Calculated properties

Task: estimate the r2SCAN meta-GGA result for Ca4MgRu (space group F-43m).
Answer: volume of the conventional unit cell 2903 Å³, number of formula units Z 16 and volume per atom 30.24 Å³

Q: What does r2SCAN meta-GGA give for rhombohedral BaPd₂Au (space group R3̄m)?
A: The unit cell volume (hexagonal axes, 36 atoms) is 766.1 Å³.

Q: What does SevenNet-0 (machine-learned potential) give for rhombohedral bismuth(III) oxide (space group R3̄c)?
A: The unit cell volume (hexagonal axes) is 501.5 Å³ and the number of formula units Z is 6.

Task: estimate the r2SCAN meta-GGA result for orthorhombic K₂PdAs₂ (space group Cmcm).
Answer: conventional cell volume (Z = 4) 564.0 Å³

Q: What does r2SCAN+rVV10 give for SrZrP2 (space group R-3m)?
A: The volume of the conventional unit cell (hexagonal axes) is 274.7 Å³ and the number of atoms in the cell is 12.

Task: estimate the PET-OMat-S (machine-learned potential) result for trigonal TaSi₅C₆ (space group P3m1).
Answer: cell volume 133.4 Å³ and number of formula units Z 1

Task: estimate the RPBE result for Heusler Ru₂MnGa (space group Fm3̄m).
Answer: unit cell volume (16 atoms) 219.2 Å³

Task: estimate the PET-OMAD-S (machine-learned potential) result for tetragonal CsSrSb (space group P4/nmm).
Answer: volume of the conventional unit cell 276.7 Å³ and number of atoms in the cell 6

Q: What does HSE06 hybrid DFT give for TiNb15 (space group Pm-3m)?
A: The cell volume (Z = 1) is 284.2 Å³ and the volume per atom is 17.76 Å³.

Task: estimate the SCAN+rVV10 result for In2Al3GaP6 (space group P1).
Answer: volume of the conventional unit cell (12 atoms) 261.3 Å³

Q: What does MEAM (force field) give for orthorhombic Ti₃V (space group Cmcm)?
A: The unit-cell volume is 273.4 Å³ and the number of atoms in the cell is 16.

Task: estimate the r2SCAN+rVV10 result for Ag2TcI6 (space group R-3).
Answer: unit-cell volume (hexagonal axes, 27 atoms) 891.5 Å³ and volume per atom 33.02 Å³

Task: estimate the HSEsol result for HfZrTiN2 (space group R3m).
Answer: unit cell volume (hexagonal axes, 15 atoms) 192.5 Å³ and volume per atom 12.83 Å³

Q: What does MEAM (force field) give for rhombohedral Ti₇Ni₆ (space group R3̄m)?
A: The unit-cell volume (hexagonal axes) is 534.3 Å³, the number of formula units Z is 3 and the volume per atom is 13.70 Å³.

Q: What does r2SCAN+rVV10 give for orthorhombic Cd₂AsCl (space group Pmma)?
A: The cell volume is 456.8 Å³, the number of formula units Z is 4 and the volume per atom is 28.55 Å³.

Task: estimate the vdW-DF2 result for Mg5CdTe3Se3 (space group Pmm2).
Answer: cell volume V 312.3 Å³, number of formula units Z 1 and volume per atom 26.03 Å³

Task: estimate the r2SCAN meta-GGA result for monoclinic Hf₃Si₃N₈ (space group C2).
Answer: unit cell volume 324.7 Å³, number of atoms in the cell 28 and volume per atom 11.60 Å³

Task: estimate the vdW-DF-C09 result for orthorhombic strontium stannate (space group Imma).
Answer: unit cell volume (Z = 4) 270.0 Å³

Task: estimate the r2SCAN meta-GGA result for rhombohedral CaLa₃P₂Te₂ (space group R3̄m).
Answer: unit cell volume (hexagonal axes) 729.4 Å³, number of formula units Z 3 and volume per atom 30.39 Å³

Q: What does r2SCAN meta-GGA give for PbZn2SeTe2 (space group P3m1)?
A: The volume of the conventional unit cell is 187.4 Å³ and the number of formula units Z is 1.

Q: What does PBE+rVV10L give for cubic LaZn (space group Pm3̄m)?
A: The unit-cell volume is 52.17 Å³ and the number of atoms in the cell is 2.

Task: estimate the rev-vdW-DF2 result for AlIBr4 (space group C2/m).
Answer: cell volume V 890.9 Å³ and number of atoms in the cell 24

Task: estimate the MACE-MPA-0 (machine-learned potential) result for monoclinic Zn₂Ga₃AlIn₂ (space group C2/m).
Answer: unit cell volume 317.0 Å³, number of formula units Z 2 and volume per atom 19.81 Å³

Q: What does HSE06 hybrid DFT give for Cr4Mg (space group I4/m)?
A: The cell volume is 122.7 Å³ and the number of formula units Z is 2.

Q: What does HSE06 hybrid DFT give for tetragonal SrMg₂Ag₂ (space group I4/mmm)?
A: The volume of the unit cell is 255.5 Å³ and the number of formula units Z is 2.

Q: What does r2SCAN meta-GGA give for tetragonal Tl₂GaGe₃SiBO₁₂ (space group I4̄)?
A: The cell volume V is 2366 Å³ and the number of atoms in the cell is 160.

Q: What does DFT (PBE) give for alpha-quartz silicon dioxide (space group P3₂21)?
A: The unit cell volume is 120.2 Å³ and the number of atoms in the cell is 9.

Q: What does DFT (PBEsol) give for tetragonal Ba₃Hf₂O₇ (space group I4/mmm)?
A: The volume of the unit cell (Z = 2) is 370.7 Å³.

Q: What does HSE06 hybrid DFT give for tetragonal Pd₄ZnGaP (space group P4/mmm)?
A: The unit cell volume (Z = 1) is 102.9 Å³ and the volume per atom is 14.71 Å³.

Task: estimate the r2SCANh result for kesterite copper zinc silicon sulfide (space group I4̄).
Answer: cell volume 287.2 Å³ and number of formula units Z 2

Q: What does DFT (PBEsol) give for orthorhombic Sr₂HfNbO₆ (space group Pmmm)?
A: The volume of the unit cell is 133.6 Å³ and the number of formula units Z is 1.

Q: What does r2SCAN meta-GGA give for monoclinic tantala (space group Cm)?
A: The cell volume is 536.8 Å³ and the number of formula units Z is 6.